1. BaPTe3 [P21/c]: r²SCAN+rVV10 shifted to the HSE06 gap calculated optical absorption onset relative to Eg 0.17 eV, E_onset (direct absorption, α = 10/μm) 2.18 eV, direct absorption coefficient at 589 nm 7.4 per μm, maximum theoretical PV efficiency for a 0.5-micrometer-thick absorber (direct absorption only) 21.6 %